DFT results

rhombohedral Ga2AlB2Sb5 (R3m, #160); MACE-MPA-0 (machine-learned potential); volume of the conventional unit cell (hexagonal axes) 747.6 Å³; number of formula units Z 3
hexagonal NbP2 (P6/mmm, #191); PBEsol; conventional cell volume (Z = 1) 43.00 Å³
monoclinic Ca4AgPd3Zn2 (C2, #5); r2SCAN+rVV10; cell volume V (Z = 2) 429.3 Å³
hexagonal IrCuAl2 (P63mc, #186); PET-OMat-S (machine-learned potential); cell volume 118.6 Å³; number of formula units Z 2